Computed values

Task: estimate the DFT (PBEsol) result for Pt₂Co₅Cu (space group No. 65).
Answer: volume of the conventional unit cell 189.4 Å³, number of atoms in the cell 16 and volume per atom 11.84 Å³

Task: estimate the revPBE+D3 result for Sr2SnS3F2 (space group Pnma).
Answer: unit cell volume (Z = 4) 661.8 Å³